PbZr2O2 in I4/mmm by r2SCAN => nearest neighbours (Zr–O) 2.17 Å, nearest neighbours (Pb–Zr) 3.20 Å
monoclinic Ti$_{6}$Rh$_{2}$Al in C2/m, No. 12 by r2SCAN => nearest neighbours (Ti–Rh) 2.61 Å, nearest neighbours (Rh–Al) 2.72 Å